SnSb2Se5 (space group P1) | r2SCAN+rVV10 and r2SCAN | position of the strongest infrared absorption band 175 cm⁻¹ | maximum IR mode intensity 389 km/mol | total integrated IR intensity 1252 km/mol | highest polar LO phonon frequency 252 cm⁻¹
tetragonal lanthanum iron arsenide oxide | r2SCAN and PBEsol+U | position of the strongest infrared absorption band 310 cm⁻¹ | maximum IR mode intensity 1408 km/mol | total integrated IR intensity 2733 km/mol | highest polar LO phonon frequency 527 cm⁻¹
Ca₃AlSb₃ (space group Pnma, #62) | r2SCAN+rVV10 and r2SCAN | position of the strongest infrared absorption band 187 cm⁻¹ | maximum IR mode intensity 511 km/mol | total integrated IR intensity 2338 km/mol | highest polar LO phonon frequency 305 cm⁻¹
CrSnVO6 (space group P42nm) | r2SCAN+U and HSE06 | position of the strongest infrared absorption band 255 cm⁻¹ | maximum IR mode intensity 3403 km/mol | total integrated IR intensity 15392 km/mol | highest polar LO phonon frequency 781 cm⁻¹